Computed values

1. AlCr3VS8 (R3m): r2SCAN meta-GGA electron effective mass m* 2.80 m_0
2. CaAl4As4Se (R3m): r2SCAN+D3(BJ) (remark: doubtful) electron effective mass m* 0.45 m_0
3. K3NaZr2Te6 (No. 12): r2SCAN+rVV10 electron effective mass m* 1.60 m_0
4. Mg2SiSe4 (No. 164): SOGGA electron effective mass m* 0.19 m_0
5. Cs2YLuS4 (No. 164): DFT-LDA electron effective mass m* 0.44 m_0
6. CaO2 (No. 15): r2SCAN meta-GGA electron effective mass m* 1.60 m_0
7. CsCaTlF4 (I4mm): DFT (PBEsol) electron effective mass m* 0.76 m_0
8. NaTlWCl6 (No. 163): r2SCAN+U+rVV10 electron effective mass m* 8.80 m_0